DFT results

Sr2Cu2FeAlO7 [No. 46]
functional: r²SCAN+U
spacing between the uppermost valence band and the next one of like spin: 0.00 eV

ordered Ta0.5Nb0.5W3 [No. 65]
functional: DFT-r2SCAN
G: 128 GPa
tensile modulus: 335 GPa
Poisson's ratio (μ): 0.31
density ρ: 17.5 g/cm^3
bulk modulus: 287 GPa
universal elastic anisotropy index: 0.10

GdCuSnTe3 [No. 63]
functional: r²SCAN+rVV10
Cu–Te nearest-neighbor distance: 2.63 Å
Gd–Te nearest-neighbor distance: 3.06 Å
Sn–Te nearest-neighbor distance: 3.19 Å

PtSn3S8 [R-3m], at 600 K
functional: r²SCAN+rVV10
frequency at which the normalised accumulated lattice thermal conductivity for 100 nm crystallites reaches 50%: 64 cm⁻¹
frequency at which the normalised accumulated lattice thermal conductivity for 100 nm crystallites reaches 90%: 131 cm⁻¹